Simulation summary

[CAM-B3LYP] In2GaAlAs4 in R3m: conventional cell volume (hexagonal axes, 24 atoms) = 612.3 Å³
[DFT (PBEsol)] RbAgTiO₃ in C2/c, #15: conventional cell volume = 386.8 Å³, number of atoms in the cell = 24, volume per atom = 16.12 Å³
[r2SCAN+rVV10] NaIn2Ga in Pnma: conventional cell volume = 378.1 Å³, number of formula units Z = 4
[DFT (r2SCAN)] SrCu₂Ag in R3m, #160: conventional cell volume (hexagonal axes, 12 atoms) = 258.7 Å³, volume per atom = 21.56 Å³